DFT results

compound  symmetry  system  theory  result
SrAlSiH  P3m1  -0.75% biaxial strain in the (0001) plane  PBEsol  Hill shear modulus 44.41 GPa; E$_{VRH}$ 106.1 GPa; elastic tensor component C$_{11}$ 159.1 GPa; elastic tensor component C$_{12}$ 46.60 GPa; elastic tensor component C$_{13}$ 26.85 GPa
Lu1 Pt1 Sn1  F$\bar{4}$3m  -  PBEsol  crystallographic density D$_x$ 11.92 g/cm³; total density of states (TDOS) at E$_F$ 0.88 per eV per atom